First-principles data

amorphous Sb34Ge15Se51
functional: r²SCAN with HSE06's shift
remark: a learned potential made the glass; this method failed a lab check: Tauc gap, between like materials
theoretical Tauc band gap: 0.973 eV

ZrNbCN in Pmm2
functional: HSE
electronic DOS in a window of about ±0.4 eV centered on the Fermi energy: 0.258 states/eV per atom

FrAgF5 in Immm
functional: r²SCAN
energy separation to the next valence band of the same spin: 0.75 eV

Sc₂TiAlO in P4/mmm, tetragonal
functional: HSE
remark: without LO-TO splitting
maximum zone-center phonon frequency (no LO-TO splitting): 570 cm⁻¹

Ba₃Pd₄Bi₂As₂ in P3̄m1, trigonal
functional: r²SCAN+rVV10
ε″ (interband, 0.5 eV): 15
ε″ (interband, 0.75 eV): 27
ε″ (interband, 1 eV): 19
ε″ (interband, 1.25 eV): 8.5
ε″ (interband, 1.5 eV): 9.9
ε″ (interband, 2 eV): 9.3

ZrO₂ covered by TaSi
functional: r²SCAN
remark: a learned potential made the glass
work function Φ of the detached electrode: 4.270 eV
ideal work of separation with unrelaxed surfaces: 2.040 J/m^2

BaCu₂As₂ in I4/mmm, tetragonal
functional: r²SCAN
ε_1 at 633 nm: 1.7
dielectric loss factor ε″ at 633 nm wavelength: 3.3

CaCrAl₁₁ in C2/m, monoclinic
functional: r²SCAN
plasma frequency: 3.74 eV
Fermi-surface rms average of v_F: 5.03 ×10⁵ m/s
bulk resistivity × electron mean free path: 19.3 ×10⁻¹⁶ Ω m²
minimum plasma frequency: 2.89 eV
max. plasma freq.: 4.47 eV
product of resistivity and electron mean free path along the most favourable axis: 14.7 ×10⁻¹⁶ Ω m²